Simulation summary

compound  symmetry  functional  result
monoclinic CaMg11Zn  #12  r2SCAN  energy above hull (E_hull) 16 meV/atom; E_coh 1.76 eV/atom; DOS at the Fermi level 0.36 per eV per atom; Sommerfeld constant without mass enhancement 11.2 mJ/(mol K²); ρ 2.05 g cm⁻³
monoclinic Ba4GaBr3  #13  r²SCAN+rVV10  energy above hull (E_hull) 26 meV/atom; E_coh 3.60 eV/atom; DOS at the Fermi level 0.49 per eV per atom; Sommerfeld constant without mass enhancement 9.28 mJ/(mol K²); ρ 4.67 g cm⁻³
Ti2VIr2CuAl2  P-4m2  r2SCAN  energy above hull (E_hull) 0.0 meV/atom; E_coh 5.74 eV/atom; DOS at the Fermi level 0.23 per eV per atom; Sommerfeld constant without mass enhancement 4.32 mJ/(mol K²); ρ 9.51 g cm⁻³; SOC-corrected formation energy -0.814 eV/atom
hexagonal ScCr6Si6  #191  r2SCAN  energy above hull (E_hull) 74 meV/atom; E_coh 4.34 eV/atom; DOS at the Fermi level 0.54 per eV per atom; Sommerfeld constant without mass enhancement 16.5 mJ/(mol K²); ρ 5.23 g cm⁻³
trigonal ordered Zr0.5Ti0.5Sb0.5As0.5  #164  r2SCAN  energy above hull (E_hull) 10 meV/atom; E_coh 4.93 eV/atom; DOS at the Fermi level 0.36 per eV per atom; Sommerfeld constant without mass enhancement 1.68 mJ/(mol K²); ρ 6.71 g cm⁻³; SOC-corrected formation energy -0.985 eV/atom
tetragonal Ir3ZnGa2  #123  r2SCAN  energy above hull (E_hull) 6 meV/atom; E_coh 5.18 eV/atom; DOS at the Fermi level 0.17 per eV per atom; Sommerfeld constant without mass enhancement 2.40 mJ/(mol K²); ρ 15.8 g cm⁻³; SOC-corrected formation energy -0.398 eV/atom
Ca4Mg3Cu2  C2/m  r2SCAN  energy above hull (E_hull) 42 meV/atom; E_coh 2.43 eV/atom; DOS at the Fermi level 0.64 per eV per atom; Sommerfeld constant without mass enhancement 13.59 mJ/(mol K²); ρ 2.37 g cm⁻³
tetragonal La2MgPd3Ge4  #115  r2SCAN  energy above hull (E_hull) 19 meV/atom; E_coh 4.57 eV/atom; DOS at the Fermi level 0.39 per eV per atom; Sommerfeld constant without mass enhancement 9.3 mJ/(mol K²); ρ 7.55 g cm⁻³